1. Ta4MnSi (P4/mcc): DFT (r2SCAN) nearest neighbours (Mn–Mn) 2.52 Å, nearest neighbours (Si–Si) 2.52 Å, nearest neighbours (Ta–Mn) 2.61 Å
2. Mg2IrCuN2 (Pmmm): WC (remark: doubtful: it includes the strain energy of another functional's geometry) energy of formation -0.19 eV/atom
3. YTeF (Cmcm): SG4 (remark: doubtful: it includes the strain energy of another functional's geometry) energy of formation -2.54 eV/atom
4. MgZr2Ru5Si2 (P4/mbm): DFT (r2SCAN) mean Bader charge (Mg) 1.57 e, mean Bader charge (Zr) 1.72 e, mean Bader charge (Ru) -1.30 e, mean Bader charge (Si) 0.74 e